First-principles data

compound; symmetry; theory; remark; Pugh ratio (K/G); longitudinal wave speed cL [km s⁻¹]; transverse elastic wave velocity vt [km s⁻¹]; Debye sound velocity vD [km s⁻¹]; Debye temperature (ΘD) [K]; κL,min [W/m·K]
Ru7TiO16; Immm; DFT (r2SCAN); -; 2.48; 7.78; 3.99; 4.47; 607; 1.8
Zn6Pt4La; P-6m2; DFT (r2SCAN); metallic, and in good metals electrons carry most of the heat; 4.22; 3.88; 1.65; 1.86; 216; 0.61